Formula & Space group & Case & Theory & Remark & Result \\
\hline
MgNi$_{4}$O$_{8}$ & R-3m & temperature: 300, mass of: Mg, mass: 137.0 & Boltzmann equation in the hybrid HSE06, with Mg's mass set to 137 & without scattering by spins & lattice thermal conductivity along the b axis at room temperature from the Boltzmann transport equation in HSE06 with the atomic mass of one element changed 24.64 W/(m K); c-axis κ$_{L}$ at room temperature (HSE06, phonon BTE, one element's mass modified) 7.33 W/(m K) \\
Ca$_{2}$PdP$_{3}$ & Fmmm & - & r2SCAN meta-GGA & - & D(E$_{F}$) 0.33 per eV per atom \\
ordered Ba$_{0.5}$Sr$_{0.5}$ZnOSe & P3m1 & Se monovacancy ($\mathrm{V_{Se}}$), site 1a at 0 0 0.7 & r2SCAN with HSE06 band edges & - & number of unpaired spins in charge state +2 0.00; number of unpaired spins in charge state 0 0.00; number of unpaired spins in charge state -1 1 \\
Ca$_{8}$Co & Fm-3m & -1.5% uniaxial strain along [110] & HSE06 hybrid DFT & - & calculated bandgap 0.0 eV \\
RaGdCuO$_{2}$(BO$_{3}$) & P4bm & - & r2SCAN meta-GGA & - & convex hull distance ΔE$_{hull}$ 0.0 meV/atom; crystal binding energy relative to isolated atoms 5.98 eV/atom; mass density 7.74 g/cm^3; ΔH$_{f}$ (incl. SOC) -2.673 eV/atom \\
Sr$_{6}$V$_{9}$O$_{2}$S$_{22}$ & P-1 & - & r2SCAN meta-GGA & - & convex hull distance ΔE$_{hull}$ 0.0 meV/atom; crystal binding energy relative to isolated atoms 4.80 eV/atom; mass density 3.55 g/cm^3 \\
RaAg$_{2}$SiS$_{4}$ & I222 & - & r2SCAN shifted to the HSE06 gap & - & refractive index in the long-wavelength limit 2.32; electronic part of the relative permittivity (ε$_{el}$) 5.38; RI at 589 nm 2.43; birefringence Δn at long wavelengths 0.101; optical birefringence at 589 nm 0.111; direct optical absorption onset E$_{onset}$ at 1 μm⁻¹ 3.39 eV \\
tetragonal dizinc titanate & - & O 1s level, reference: IrO2, in space group 136 & r2SCAN meta-GGA & - & core-level-to-VBM binding energy difference 528.33 eV; core-level shift -1.67 eV; ΔBE (initial-state contribution) -2.95 eV; screening correction to the initial-state core-level shift 1.28 eV \\
LuGG garnet & - & O monovacancy ($\mathrm{V_{O}}$) & r2SCAN with HSE06 band edges & further charges may be stable & number of unpaired spins in charge state +2 0.00; number of unpaired spins in charge state +1 1; number of unpaired spins in charge state 0 0.00 \\
CoSn(BO$_{3}$)$_{2}$ & R-3 & - & r2SCAN+U & - & electron effective mass m* 0.88 m₀ \\
BiMoN3 & Cmcm & -3% biaxial strain in the (001) plane, other dimensions held & r2SCAN meta-GGA & - & lowest optical-branch frequency at the BZ center (negative for an imaginary mode) 50.04 cm⁻¹ \\
HfN(100)/monolayer MoSe$_{2}$ & - & - & r2SCAN+rVV10 with HSE06 band edges & this method failed a lab check: a barrier's change between two contacts, against spectra & electron injection barrier 0.461 eV; hole injection barrier 1.344 eV \\